Simulation summary

[DFT (r2SCAN)] Ho1 In1 Pt1 (P-62m) (remark: 4f moments left out): net magnetic moment = 0.00 μB/formula unit
[hybrid DFT (HSE06)] HfCo2Ga (Fm-3m) (remark: other calculations of this phase find no net moment): total magnetic moment = 2.94 μB/formula unit
[DFT (r2SCAN)] Sr2GeTcO6 (P63/mmc): magnetic moment = 0.00 μB/formula unit
[DFT (r2SCAN)] Al1 Ir2 Li5 Si2 (R3m): total spin moment = 0.00 μB per formula unit
[r²SCAN+rVV10] PaAs (Fm-3m): total spin moment = 0.00 μB/formula unit
[DFT (r2SCAN)] stannite Cu2HgGeS4 (I-42m): total magnetic moment per formula unit = 0.00 Bohr magnetons
[DFT (PBE)] Co1 Cu1 Fe5 Pt1 (P4/mmm) (remark: another spin order may be lower): magnetic moment = 14.90 μB per formula unit
[r²SCAN+rVV10] Ba4Ag3F11 (R3m): magnetic moment per formula unit = 0.00 μB
[r²SCAN+D4] Al1 Ga3 Se3 Te1 (P1): magnetic moment = 0.00 μB/formula unit
[DFT (r2SCAN)] Ba2 S4 Si1 (Pnma): total spin moment = 0.00 μB/formula unit
[DFT (LDA)] Co3 Mn3 Pt2 (P4mm) (remark: not the ground state): magnetic moment = 15.99 μB/formula unit
[PBE+U] Eu2 Mg1 Mo1 O6 (Fm-3m) (remark: another spin order may be lower): total magnetic moment per formula unit = 14.0 Bohr magnetons
[DFT (r2SCAN)] Al1 V1 (Cmmm): net moment per formula unit = 0.00 μB
[DFT (r2SCAN)] Fe2 Zn1 (P-3m1): net moment per formula unit = 5.47 μB
[LAK] Cr1 O9 W2 (P4/mmm): magnetic moment per formula unit = 0.00 μB
[DFT (r2SCAN)] A15 Nb3Ga: magnetic moment per formula unit = 0.00 μB
[HSE06+D3] Br1 Cd5 Cl1 H2 S5 (Cmc21): total magnetic moment per formula unit = 0.00 Bohr magnetons
[DFT (r2SCAN)] MgRh3Te6 (Pc): magnetic moment = 0.00 μB/formula unit
[hybrid DFT (HSE06)] Bi3 Nb1 O7 (P21): net magnetic moment = 0.00 μB/formula unit
[DFT (r2SCAN)] As2 Cd1 Zn2 (I41/acd): magnetic moment per formula unit = 0.00 μB
[DFT (r2SCAN)] Ag1 Co2 Ni3 (P4/mmm) (remark: another spin order may be lower): total spin moment = 5.93 μB per formula unit
[DFT (r2SCAN)] Ca3MoP3 (R-3): magnetic moment = 0.00 μB per formula unit
[DFT (r2SCAN)] As1 Ba1 Pd1 (P63/mmc): total magnetic moment per formula unit = 0.00 μB
[r²SCAN+rVV10] Ag1 Nb2 S4 (P3m1): total magnetic moment per formula unit = 0.00 μB
[DFT (r2SCAN)] Fe1 Mn3 Ni4 (I4/mmm): magnetic moment = 18.05 μB/formula unit
[DFT (r2SCAN)] C8 Mg3 Ti13 (Pm-3m): total magnetic moment = 0.00 μB per formula unit
[DFT (r2SCAN)] Se31 Sr32 (Pm-3m): total magnetic moment = 0.00 μB per formula unit
[DFT (r2SCAN)] HfMnRh2 (P4/mmm): total spin moment = 0.00 μB per formula unit
[DFT (r2SCAN)] CaUPt2Ge2 (Imm2): net magnetic moment = 0.00 μB per formula unit
[r²SCAN+rVV10] Se6 Ta1 V2 Zr1 (R-3): magnetic moment = 0.00 μB/formula unit
[r²SCAN+U] Fe4(P4O13)(PO4)(P2O7) (P-1): magnetic moment = 5.00 μB/formula unit
[DFT (r2SCAN)] Np1 O1 Se1 (P4/nmm): total magnetic moment per formula unit = 3.00 μB